{"compound": "InAl2NP2", "space_group": "I-4m2", "system": "+0.75% shear strain between [100] and [001]", "method": "PET-OMAD-S (machine-learned potential)", "mean lattice thermal conductivity at 300 K [W/(m K)]": 12.41, "lattice thermal conductivity across the c axis at 300 K [W/(m K)]": 15.60, "mean lattice thermal conductivity at 300 K with a single isotope of each element [W/(m K)]": 12.43}
{"compound": "wurtzite mercury sulfide", "method": "PBEsol", "mean lattice thermal conductivity at 300 K [W/(m K)]": 1.757, "lattice thermal conductivity across the c axis at 300 K [W/(m K)]": 1.661, "mean lattice thermal conductivity at 300 K with a single isotope of each element [W/(m K)]": 1.762}
{"compound": "In2AlAs3", "space_group": "P63mc, No. 186", "method": "PET-MAD-S 1.6+D3(BJ) (machine-learned potential)", "mean lattice thermal conductivity at 300 K [W/(m K)]": 18.00, "lattice thermal conductivity across the c axis at 300 K [W/(m K)]": 19.78, "lattice thermal conductivity along the c axis at 300 K [W/(m K)]": 14.45, "mean lattice thermal conductivity at 300 K with a single isotope of each element [W/(m K)]": 18.03}
{"compound": "CuAu-ordered In0.5Ga0.5P", "system": "1:1 superlattice", "method": "PBEsol", "remark": "doubtful", "mean lattice thermal conductivity at 300 K [W/(m K)]": 53.79, "mean lattice thermal conductivity at 300 K with a single isotope of each element [W/(m K)]": 55.73}
{"compound": "Mg4ZnO5", "space_group": "Immm", "system": "-3% biaxial strain in the (010) plane", "method": "r2SCAN", "mean lattice thermal conductivity at 300 K [W/(m K)]": 24.44, "mean lattice thermal conductivity at 300 K with a single isotope of each element [W/(m K)]": 25.54}